Computed values

We ran PET-MAD-S 1.6 (machine-learned potential) on triclinic calcium bromide (CaBr4) [P-1] and found that its unit-cell volume (10 atoms) is 316.7 Å³. We ran PET-OMAD-S (machine-learned potential) on hcp Ti and found that its unit-cell volume is 33.42 Å³ and its number of atoms in the cell is 2. When monoclinic hafnium tungsten selenide (HfWSe4) [P2/m] is calculated with rVV10, the unit-cell volume is 139.1 Å³ and the number of formula units Z is 1. We ran SG4 on monoclinic ZnGePAs [Cm] and found that its unit-cell volume (Z = 2) is 168.2 Å³ and its volume per atom is 21.02 Å³. We ran DFT (PBEsol) on rhombohedral intermetallic NbCoAl10 [R-3] and found that its unit-cell volume (hexagonal axes) is 547.8 Å³ and its number of atoms in the cell is 36. We ran DFT (r2SCAN) on rock-salt HgTe [Fm-3m] and found that its unit-cell volume is 226.3 Å³ and its number of atoms in the cell is 8. When CsCu2P [I41/amd] is calculated with DFT (r2SCAN), the unit-cell volume is 480.0 Å³ and the number of formula units Z is 4. We ran EAM (force field) on MoPt2 [Cmmm] and found that its unit-cell volume (Z = 2) is 96.67 Å³. When cubic ordered Zn0.75Cd0.25Se [P-43m] is calculated with PET-OMAD-S+D3(BJ) (machine-learned potential), the unit-cell volume (8 atoms) is 183.9 Å³. We ran DFT (PBEsol) on cubic intermetallic TaFe3 [Fm-3m] and found that its unit-cell volume is 197.0 Å³ and its number of atoms in the cell is 16. We ran DFT (LDA) on chalcopyrite-type CuPN2 and found that its unit-cell volume (16 atoms) is 148.0 Å³. We ran r2SCAN+rVV10 on OsAlCl6 [R-3m] (remark: not the ground state) and found that its unit-cell volume (hexagonal axes) is 726.8 Å³ and its number of formula units Z is 3. We ran hybrid DFT (HSE06) on tetragonal titanium zirconium nitride (Ti4ZrN4) [I4/m] and found that its unit-cell volume is 195.7 Å³ and its number of formula units Z is 2. When Zn3SSe2 [R3] is calculated with DFT (PBEsol), the unit-cell volume (hexagonal axes, 36 atoms) is 767.7 Å³. When tetragonal intermetallic FePt4Ni3 [I4/mmm] is calculated with EAM (force field), the unit-cell volume is 202.5 Å³, the number of atoms in the cell is 16 and the volume per atom is 12.66 Å³. We ran DFT (PBEsol) on tetragonal intermetallic RhGa4 [P-42_1c] and found that its unit-cell volume is 159.6 Å³, its number of atoms in the cell is 10 and its volume per atom is 15.96 Å³. When monoclinic ordered WGe0.5Si1.5 [Cm] is calculated with DFT (r2SCAN), the unit-cell volume (12 atoms) is 166.0 Å³ and the volume per atom is 13.83 Å³. We ran DFT (r2SCAN) on monoclinic yttrium scandium nitride (YSc5N6) [P2/m] and found that its unit-cell volume is 144.1 Å³ and its number of atoms in the cell is 12. We ran hybrid DFT (HSE06) on pyrite-type SiP2 [Pa-3] and found that its unit-cell volume is 184.4 Å³ and its number of atoms in the cell is 12. We ran HSE03 on Ni3Pt4Cu [P4/mmm] and found that its unit-cell volume is 108.8 Å³ and its number of atoms in the cell is 8. We ran hybrid DFT (HSE06) on orthorhombic lanthanum silver silicide (La2AgSi) [Pmmm] and found that its unit-cell volume is 106.3 Å³, its number of atoms in the cell is 4 and its volume per atom is 26.58 Å³. We ran DFT (r2SCAN) on orthorhombic tungsten iron germanide (WFe14Ge) [Cmmm] and found that its unit-cell volume is 385.3 Å³ and its number of atoms in the cell is 32. When tetragonal intermetallic Ta3Ru2 [P4/mmm] is calculated with PET-MAD-S 1.6 (machine-learned potential), the unit-cell volume is 161.8 Å³ and the number of formula units Z is 2. We ran r2SCAN+U on tetragonal barium cerium chromium oxide (Ba2CeCrO6) [I4/mmm] and found that its unit-cell volume is 288.6 Å³ and its number of formula units Z is 2.